DFT results

crystal	symmetry	case	functional	remark	result
SrCePd2Sb2	P-3m1	-	r²SCAN+rVV10	-	volume 25.5 Å³ per atom
Pb4H6Cl10Si4	P-1	pressurized to 4.5 GPa	r²SCAN+D3(BJ)	without LO-TO splitting	highest zone-center phonon 1894 cm⁻¹